Calculated properties

When the (010) surface plane of Cl12 K2 Pt3 Ti1 (P$\bar{1}$) is calculated with DFT-r2SCAN, the surface energy γ is 0.25 J/m². We ran DFT-r2SCAN on the (201) surface of Y2MgSi2 (P4/mbm) (ending in Si over Y) and found that its surface energy γ is 1.33 J/m². When the (100) surface plane of Bi1 Cs1 Sr1 (P4/nmm) (11.4 Å slab) is calculated with DFT-HSE06, the surface energy γ is 0.34 J/m². We ran DFT-r2SCAN on the (100) surface of Nb5Pd4P4 (I4/m) (ending in P over Nb and NbPd) and found that its surface energy γ is 1.73 J/m². We ran DFT-HSE06 on the (010) surface plane of Hf2 N2 O1 (P2$_{1}$/m) (6.8 Å slab) and found that its surface energy γ is 1.61 J/m². We ran DFT-r2SCAN on the (105) surface plane of Ni2 Pd3 (P4/nmm) and found that its surface energy γ is 1.60 J/m². We ran DFT-r2SCAN on the (001) surface plane of CuAu-ordered copper gallium disulfide (P$\bar{4}$m2) (remark: may be polar) and found that its surface energy γ is 1.46 J/m². We ran DFT-r2SCAN on the (001) surface plane of ordered Hg$_{0.5}$Cd$_{0.25}$Zn$_{0.25}$S (Pmm2) (remark: may be polar) and found that its surface energy γ is 1.43 J/m². We ran DFT-r2SCAN on the (110) surface plane of ordered AgIn$_{0.5}$Al$_{0.5}$Se$_{2}$ (I$\bar{4}$) (remark: perhaps lowered by a distortion) and found that its surface energy γ is 0.60 J/m². When the (0001) surface of Mg2CdTeO6 (R3) is calculated with DFT-r2SCAN, the surface energy γ is 0.84 J/m². When the (001) surface of IrPd2Sb2Te (Pnma) is calculated with DFT-r2SCAN, the surface energy γ is 0.60 J/m². We ran DFT-r2SCAN on the (111) surface plane of O6 Os1 Sr2 Ta1 (C2/m) and found that its surface energy γ is 1.35 J/m². When the (11$\bar{1}$) surface plane of Ge3 La5 (C2/m) is calculated with DFT-r2SCAN, the surface energy γ is 0.85 J/m². When the (010) surface plane of Ni3 Pd1 (C2/m) (5.2 Å slab) is calculated with MEAM (force field), the surface energy γ is 1.84 J/m². When the (100) surface of gamma-CuI (F-43m) is calculated with r2SCAN+rVV10, the surface energy γ is 0.25 J/m². We ran DFT-r2SCAN on the (100) surface plane of iron trigallide (P4$_{2}$/mnm) (terminated by half a plane of Ga, with FeGa$_{2}$ beneath) and found that its surface energy γ is 1.65 J/m². We ran DFT-r2SCAN on the (11$\bar{2}$0) surface plane of B12 Be5 (R3m) and found that its surface energy γ is 1.62 J/m². We ran vdW-DF3-opt1 on the (100) surface of MoPd2 (Cmcm) (8.2 Å film) (remark: doubtful: it includes the strain energy of another functional's geometry) and found that its surface energy γ is 2.58 J/m². When the (101) surface of CH3NH3AsO2·H2O (P21) (ending in 2 H over O) is calculated with r2SCAN+rVV10, the surface energy γ is 0.26 J/m². We ran DFT-r2SCAN on the (110) surface plane of Pd1 Y4 Zn1 (F$\bar{4}$3m) and found that its surface energy γ is 1.17 J/m². We ran r2SCAN+U on the (112) surface plane of Cd1 Cu1 O4 V1 (Cmcm) and found that its surface energy γ is 0.72 J/m². We ran DFT-r2SCAN on the (114) surface plane of F1 Mn1 P1 Sr1 (P4/nmm) and found that its surface energy γ is 0.92 J/m². When the (100) surface plane of ordered PbS$_{0.2}$Se$_{0.6}$Te$_{0.2}$ (I4mm) (8.7 Å slab) is calculated with HISS (remark: doubtful: it includes the strain energy of another functional's geometry), the surface energy γ is 0.21 J/m². When the (101) surface plane of Ag2 P2 S11 Ti2 (Pnma) (terminated by 2 S, with AgS beneath) is calculated with r2SCAN+rVV10, the surface energy γ is 0.40 J/m².